Calculated properties

Crystal & Space group & Theory & Result \\
\hline
hexagonal NaSrAs (sodium strontium arsenide) & P$\bar{6}$2m & r2SCAN meta-GGA & conventional cell volume (Z = 3) 243.5 Å³ \\
ZnGa7Al7PbAs16 & C2 & HSE06 hybrid DFT & volume of the conventional unit cell 1497 Å³; number of formula units Z 2; volume per atom 23.39 Å³ \\
rhombohedral Bi$_3$SbTe$_6$ & R3m & r2SCAN meta-GGA & unit cell volume (hexagonal axes, 30 atoms) 1078 Å³ \\
orthorhombic Ge$_2$CTe$_6$ & C222 & MACE-MPA-0 (machine-learned potential) & cell volume V (Z = 2) 742.1 Å³; volume per atom 41.23 Å³ \\
orthorhombic Li-Ir compound LiIr$_3$ & Imm2 & r2SCAN meta-GGA & conventional cell volume 108.7 Å³; number of formula units Z 2 \\
cubic Na$_2$O (sodium oxide) & Pn$\bar{3}$m & r2SCAN meta-GGA & unit-cell volume 124.0 Å³; number of atoms in the cell 6 \\
Si3Sb4 & Fd-3m & DFT (PBE) & cell volume (Z = 8) 1502 Å³ \\
tetragonal Co-Zn compound Co$_2$Zn & I4/mmm & r2SCAN meta-GGA & cell volume 70.32 Å³; number of atoms in the cell 6 \\
cubic ErPdSb (erbium palladium antimonide) & F$\bar{4}$3m & optB88-vdW & unit cell volume 281.0 Å³; number of atoms in the cell 12 \\
monoclinic Ga-In compound Ga$_4$In & C2/m & OFR2 & unit cell volume 203.6 Å³; number of formula units Z 2; volume per atom 20.36 Å³ \\
CsTaTe₃ & P6₃/mmc, No. 194 & r2SCAN meta-GGA & unit cell volume (Z = 2) 373.8 Å³; volume per atom 37.38 Å³ \\
tetragonal Cu-Zn compound Cu$_3$Zn & I4/mmm & r2SCAN meta-GGA & cell volume (Z = 2) 95.12 Å³; volume per atom 11.89 Å³ \\
Ba4S3O & P-43m & HSE06 hybrid DFT & unit cell volume 302.2 Å³; number of formula units Z 1 \\
Ba3S2Te & P-3m1 & r2SCAN meta-GGA & unit cell volume (6 atoms) 218.8 Å³; volume per atom 36.47 Å³ \\
hexagonal Mg-In-Ga compound MgIn$_2$Ga & P6$_3$/mmc & r2SCAN meta-GGA & cell volume 192.6 Å³; number of atoms in the cell 8 \\
triclinic Sr$_2$TlInBr$_5$Cl & P1 & vdW-DF-cx & unit cell volume 368.7 Å³; number of formula units Z 1 \\
PbSn2ZnS4 & P2/m & DFT (PBEsol) & volume of the unit cell (Z = 1) 177.7 Å³ \\
orthorhombic Ir-Ni-Cu-Al compound Ir$_2$NiCuAl$_4$ & Cmmm & PET-OMat-S (machine-learned potential) & volume of the conventional unit cell (Z = 2) 211.4 Å³; volume per atom 13.22 Å³ \\
cubic Ta$_6$CoSb (tantalum cobalt antimonide) & Pm$\bar{3}$ & r2SCAN meta-GGA & conventional cell volume (8 atoms) 139.5 Å³ \\
chi-phase Sc$_5$Re$_{24}$ & - & r2SCAN meta-GGA & unit cell volume (Z = 2) 910.6 Å³ \\
B2 TiOs & Pm$\bar{3}$m & r2SCAN meta-GGA & conventional cell volume 29.24 Å³; number of atoms in the cell 2 \\
orthorhombic GaAlBr$_4$ (gallium aluminum bromide) & Pnna & r²SCAN+D4 & unit cell volume 756.5 Å³; number of formula units Z 4; volume per atom 31.52 Å³ \\
ScPdGa & Cmcm & SevenNet-0 (machine-learned potential) & volume of the conventional unit cell 211.8 Å³; number of formula units Z 4 \\
orthorhombic Mo-Pd compound MoPd$_3$ & Pmm2 & r²SCAN+rVV10 & unit cell volume (Z = 1) 58.94 Å³ \\
Fe7B3 & P63mc & DFT (PBEsol) & conventional cell volume 180.4 Å³; number of atoms in the cell 20 \\
tetragonal Ru-Pt compound RuPt & P4/mmm & SCAN & volume of the conventional unit cell (Z = 1) 27.93 Å³ \\
orthorhombic MgZn$_2$SSe$_2$ & Imm2 & B3PW91 & volume of the conventional unit cell (Z = 2) 276.9 Å³ \\
BaMg2TeO6 & P-31c & r2SCAN meta-GGA & cell volume V (20 atoms) 297.4 Å³ \\
orthorhombic CsSr$_2$SbO$_5$ & Immm & r2SCAN meta-GGA & unit cell volume (18 atoms) 298.0 Å³; volume per atom 16.56 Å³ \\
CrSeBr & C2/m & r²SCAN+rVV10 & cell volume 280.0 Å³; number of formula units Z 4 \\
rhombohedral Sc$_2$Zr$_7$O$_2$N$_8$ & R$\bar{3}$m & r2SCAN meta-GGA & unit cell volume (hexagonal axes) 683.4 Å³; number of formula units Z 3; volume per atom 11.99 Å³ \\
tetragonal La$_2$MgIr$_3$Sb$_4$ (lanthanum magnesium iridium antimonide) & P$\bar{4}$m2 & r2SCAN meta-GGA & volume of the conventional unit cell (Z = 1) 227.0 Å³ \\